Within r²SCAN, SrPbSiO₄ (P2₁2₁2₁) is found to have a strongest Raman line of 236 cm-1, a strongest Raman line percent of area of 23, a strongest Raman line efficiency of 180 ×10⁻⁹ per cm per sr, a total Raman efficiency of 760 ×10⁻⁹ per cm per sr and a mean electronic permittivity of 3.86.
Within r²SCAN, RuIrO4 (I41md) is found to have a bulk over shear modulus of 2.58, a longitudinal sound speed of 6.76 km/s, a transverse sound speed of 3.41 km/s, a mean sound speed of 3.83 km/s, a Debye temperature of 520 K and a minimum lattice thermal conductivity of 1.6 W/(m K).
the gadolinium yttrium vanadium oxide GdYV₂O₈ (I4̄m2) (T = 300 K) was studied in r²SCAN, where its lattice thermal conductivity (a) equals 7.2 W/(m K), its lattice thermal conductivity (b) equals 7.2 W/(m K) and its lattice thermal conductivity (c) equals 8.8 W/(m K).
Within r2SCAN with spin–orbit coupling, holes in CsIOF4 (Pnma) (remark: The holes are so heavy that they may hop rather than move in bands, which the calculation assumes) is found to have a Seebeck coefficient at 900 K (doping 1e+18 per cm³) of 896 μV/K, a Seebeck coefficient at 900 K (doping 1e+19 per cm³) of 697 μV/K, a Seebeck coefficient at 900 K (doping 1e+20 per cm³) of 499 μV/K and a Seebeck coefficient at 900 K (doping 1e+21 per cm³) of 301 μV/K.
the titanium nickel phosphide Ti₂Ni₄P₃ (Pm) was studied in r2SCAN+rVV10, where its density equals 6.57 g/cm³, its energy above competing phases equals 4 meV/atom, its cohesive energy equals 5.40 eV/atom and its states at Fermi level equals 0.51 per eV per atom.
Within r²SCAN, BaPt3As (Cmcm) is found to have a unscreened plasma energy of free electrons of 3.41 eV, a least unscreened plasma energy over polarisations of 2.35 eV, a lowest plasmon of 23.91 eV, a sunlight absorbed by an opaque piece of 47 %, a daylight through a 10 nm film of 27 % and a width of hyperbolic range of 0.00 eV.
intermetallic LaScPd (P4/nmm) was studied in r²SCAN, where its elastic constant (C11) equals 89.0 GPa, its elastic constant (C12) equals 47.7 GPa, its elastic constant (C13) equals 57.8 GPa, its elastic constant (C33) equals 102 GPa, its elastic constant (C44) equals 9.7 GPa and its elastic constant (C66) equals 21.2 GPa.
the cesium mercury selenide Cs₂HgSe₂ (Pbam) was studied in HSE06, where its formation energy equals -1.00 eV/atom.